Mn2TeS6 (C2/m) (at a temperature of 300 K) was studied in r2SCAN+rVV10, where its phonon frequency below which 50% of the heat is carried equals 58 cm-1 and its phonon frequency below which 90% of the heat is carried equals 139 cm-1.